First-principles data

According to r2SCAN, a substitutional Be impurity at the Ga site complexed with a substitutional Hf impurity at the Ga site in monoclinic Ga2O3 has a charge-state transition level (+1/0) referenced to the VBM of -0.01 eV.

According to r2SCAN with HSE06 band edges, a substitutional Al impurity at the Mg site in SrLaMgTaO6 (#7) (remark: further charges may be stable) has a charge-state transition level (+1/0) referenced to the VBM of 4.95 eV and a charge-state transition level (+1/0) under the CBM of 0.85 eV.

At the HSE06 level, Sr on Ag's site in CaAgSbTe3 (P21/m) shows a charge-state transition level (+1/-1) referenced to the VBM of 0.95 eV and a charge-state transition level (+1/-1) under the CBM of 0.27 eV.

At the HSE06 level, a substitutional Lu impurity at the Hf site complexed with a substitutional Ta impurity at the Hf site in monoclinic HfO2 shows a charge-state transition level (+1/0) referenced to the VBM of 0.29 eV, a charge-state transition level (+1/0) under the CBM of 5.40 eV, a charge-state transition level (0/-1) referenced to the VBM of 4.78 eV, a charge-state transition level (0/-1) under the CBM of 0.91 eV, a charge-state transition level (-1/-2) referenced to the VBM of 5.39 eV and a charge-state transition level (-1/-2) under the CBM of 0.30 eV.

According to r2SCAN, Hf on Zr's site next to a vacancy of Zr in monoclinic ZrO2 (P21/c) (remark: the host may rearrange around Hf_Zr–v_Zr(0); the host may rearrange around Hf_Zr–v_Zr(-1); Hf_Zr–v_Zr can rearrange into a lower defect) has a charge-state transition level (0/-1) referenced to the VBM of 1.12 eV.

According to HSE06, a substitutional In impurity at the Cd site in ordered Cd0.5Zn0.5Se (#8) (position 2a, x/a = 0, y/b = 0, z/c = 0) has a charge-state transition level (+1/0) referenced to the VBM of 1.83 eV and a charge-state transition level (+1/0) under the CBM of 0.02 eV.

According to HSE06, Ta vacancy in CaBi2Ta2O9 (Cmc21) has a charge-state transition level (+3/+2) referenced to the VBM of 0.65 eV, a charge-state transition level (+3/+2) under the CBM of 3.60 eV, a charge-state transition level (0/-1) referenced to the VBM of 1.33 eV, a charge-state transition level (0/-1) under the CBM of 2.92 eV, a charge-state transition level (-1/-2) referenced to the VBM of 1.61 eV and a charge-state transition level (-1/-2) under the CBM of 2.64 eV.

At the HSE06 level, interstitial Se in HgCd2Se3 (#9) shows a charge-state transition level (+2/+1) referenced to the VBM of 0.27 eV, a charge-state transition level (+2/+1) under the CBM of 0.66 eV, a charge-state transition level (+1/0) referenced to the VBM of 0.40 eV and a charge-state transition level (+1/0) under the CBM of 0.53 eV.

According to r2SCAN, antisite N on the O site in amorphous Si–N–O (36.4 at.% Si, 18.2 at.% N and 45.5 at.% O) (site average) (remark: the same calculation in HSE06 failed its lab check in oxides; a learned potential made the glass) has a charge-state transition level (+1/0) referenced to the VBM of -0.16 eV and a charge-state transition level (0/-1) referenced to the VBM of 1.28 eV.

At the HSE06 level, interstitial As in As2SO6 (P21212) (remark: further charges may be stable) shows a charge-state transition level (+3/+2) referenced to the VBM of 1.34 eV, a charge-state transition level (+3/+2) under the CBM of 4.45 eV, a charge-state transition level (+2/+1) referenced to the VBM of 1.45 eV, a charge-state transition level (+2/+1) under the CBM of 4.35 eV, a charge-state transition level (+1/0) referenced to the VBM of 2.89 eV and a charge-state transition level (+1/0) under the CBM of 2.90 eV.

According to HSE06, a substitutional O impurity at the N site in Sc2(CN2)3 (#167) has a charge-state transition level (+1/-1) referenced to the VBM of 3.30 eV and a charge-state transition level (+1/-1) under the CBM of 1.37 eV.

At the HSE06 level, Se vacancy in Zn4TeSe3 (P-43m) shows a charge-state transition level (+2/0) referenced to the VBM of 1.14 eV, a charge-state transition level (+2/0) under the CBM of 0.98 eV, a charge-state transition level (0/-2) referenced to the VBM of 1.88 eV and a charge-state transition level (0/-2) under the CBM of 0.25 eV.

According to DD-RSH-CAM, interstitial Si in forsterite (Mg2SiO4) (remark: further charges may be stable) has a charge-state transition level (+4/+2) referenced to the VBM of 4.86 eV, a charge-state transition level (+4/+2) under the CBM of 4.26 eV, a charge-state transition level (+2/+1) referenced to the VBM of 6.60 eV, a charge-state transition level (+2/+1) under the CBM of 2.51 eV, a charge-state transition level (+1/0) referenced to the VBM of 6.89 eV and a charge-state transition level (+1/0) under the CBM of 2.22 eV.

At the HSE06 level, a substitutional Na impurity at the Cd site complexed with a substitutional P impurity at the Te site in CdTe (remark: the host may rearrange around Na_Cd–P_Te(0); a lower state of Na_Cd–P_Te(0) may be missing) shows a charge-state transition level (0/-1) referenced to the VBM of 0.58 eV and a charge-state transition level (0/-1) under the CBM of 0.93 eV.

At the HSE06 level, interstitial Co in wurtzite AlN (P63mc) shows a charge-state transition level (0/-1) referenced to the VBM of 4.91 eV and a charge-state transition level (0/-1) under the CBM of 0.69 eV.

At the HSE06 level, a substitutional N impurity at the S site in Rb3Ac2BiS6 (#12) (Wyckoff 8j, x = 0.23, y = 0.34, z = 0.71) shows a charge-state transition level (+3/+2) referenced to the VBM of 0.59 eV and a charge-state transition level (+3/+2) under the CBM of 3.17 eV.

At the r2SCAN+rVV10 with HSE06 band edges level, a substitutional O impurity at the N site in C9H10N4S2 (#2) (crystallographic site 2i, (x, y, z) = (0.39, 0.29, 0.87)) (remark: further charges may be stable) shows a charge-state transition level (+1/-1) referenced to the VBM of 2.03 eV and a charge-state transition level (+1/-1) under the CBM of 2.18 eV.

At the HSE06 level, a substitutional Sr impurity at the Si site in beta-SiC shows a charge-state transition level (+2/+1) referenced to the VBM of 0.47 eV, a charge-state transition level (+2/+1) under the CBM of 1.76 eV, a charge-state transition level (+1/0) referenced to the VBM of 1.00 eV, a charge-state transition level (+1/0) under the CBM of 1.23 eV, a charge-state transition level (0/-1) referenced to the VBM of 1.55 eV and a charge-state transition level (0/-1) under the CBM of 0.68 eV.

At the r2SCAN with HSE06 band edges level, interstitial Ga in BaGa4O7 (#31) (remark: further charges may be stable) shows a charge-state transition level (+3/+2) referenced to the VBM of 2.28 eV, a charge-state transition level (+3/+2) under the CBM of 2.30 eV, a charge-state transition level (+2/+1) referenced to the VBM of 2.85 eV, a charge-state transition level (+2/+1) under the CBM of 1.73 eV, a charge-state transition level (+1/0) referenced to the VBM of 4.55 eV and a charge-state transition level (+1/0) under the CBM of 0.03 eV.

According to r2SCAN with HSE06 band edges, interstitial H in Zn3Mo2O9 (P21/m) has a charge-state transition level (+1/0) referenced to the VBM of 3.38 eV, a charge-state transition level (+1/0) under the CBM of 1.11 eV, a charge-state transition level (0/-1) referenced to the VBM of 3.65 eV and a charge-state transition level (0/-1) under the CBM of 0.84 eV.

According to r2SCAN with HSE06 band edges, a substitutional N impurity at the O site in HfSnSi2O7 (#5) (at (0, 0.63, 0.5) on the 2b Wyckoff position) (remark: further charges may be stable) has a charge-state transition level (+1/-1) referenced to the VBM of 1.45 eV and a charge-state transition level (+1/-1) under the CBM of 2.71 eV.

At the HSE06 level, a H interstitial in Sr2TaN3 (#36) shows a charge-state transition level (+1/-1) referenced to the VBM of 2.25 eV and a charge-state transition level (+1/-1) under the CBM of 1.03 eV.

According to HSE06, O vacancy in La3Ga5SnO14 (P321) (site 6g at 0.08 0.23 0.76) (remark: further charges may be stable; By its imaginary polar vibration the perfect crystal would distort at 0 K, and these numbers are for the undistorted form) has a charge-state transition level (+2/0) referenced to the VBM of 3.09 eV and a charge-state transition level (+2/0) under the CBM of 2.09 eV.

According to HSE06, a substitutional Mg impurity at the La site in LaZnSbO (#129) has a charge-state transition level (0/-1) referenced to the VBM of 0.01 eV and a charge-state transition level (0/-1) under the CBM of 0.57 eV.